* SrZrPt2 (space group P4/mmm): r2SCAN+SOC cell volume V (4 atoms) 86.87 Å³
* Co3Pt2Ni3 (space group P4mm): PET-OMat-S (machine-learned potential) volume of the conventional unit cell (Z = 1) 96.99 Å³
* Nb2NiAl3 (space group P6_3/mmc): r2SCAN meta-GGA cell volume V (12 atoms) 177.4 Å³, volume per atom 14.78 Å³
* titanium(IV) carbide (TiC) (space group P6_3/mmc): GFN1-xTB (tight binding) volume of the unit cell (Z = 2) 46.31 Å³
* TaNbW6Si6Ge2 (space group Fmm2): DFT (PBE) cell volume 983.9 Å³, number of formula units Z 4
* LuCuSn (space group P6_3mc): r2SCAN meta-GGA conventional cell volume 122.4 Å³, number of formula units Z 2
* Hf3C2N (space group P-3m1): OFR2 unit cell volume 72.28 Å³, number of atoms in the cell 6
* Fe3NiAs4 (space group Pm): r2SCAN+rVV10 volume of the conventional unit cell (Z = 1) 110.6 Å³